| Crystal | Space group | Functional | Result |
|---|---|---|---|
| L12 ZrIr3 | Pm-3m | DFT (PBE) | unit cell volume 62.94 Å³; number of formula units Z 1 |
| Mg2PdPt | P4/mmm | r2SCAN meta-GGA | unit cell volume (Z = 1) 62.20 Å³; volume per atom 15.55 Å³ |